[r²SCAN] TiFeSb [F-43m]: permittivity at 633 nm (ε1) = 12, permittivity at 633 nm (ε2) = 11
[r²SCAN] rhombohedral Y₄AgZnAl₂ [R3̄m, no. 166]: permittivity at 633 nm (ε1) = 1.1, permittivity at 633 nm (ε2) = 21
[r²SCAN] orthorhombic Sr₃Ca₃Pd₄ [Amm2, no. 38]: permittivity at 633 nm (ε1) = -5.8, permittivity at 633 nm (ε2) = 11
[r²SCAN] V3Cr2Mn [P4/mmm]: permittivity at 633 nm (ε1) = 14, permittivity at 633 nm (ε2) = 22